Calculated properties

Q: What does r²SCAN+rVV10 give for AgCuPdBr6 [#102]?
A: The nearest neighbours (Cu–Br) is 2.49 Å, the nearest neighbours (Pd–Br) is 2.50 Å and the nearest neighbours (Ag–Br) is 2.68 Å.

Task: estimate the DFT (r2SCAN) result for Sc2PdCuAl4 [#38].
Answer: nearest neighbours (Cu–Al) 2.48 Å, nearest neighbours (Pd–Al) 2.51 Å, nearest neighbours (Sc–Cu) 2.72 Å and nearest neighbours (Sc–Pd) 2.72 Å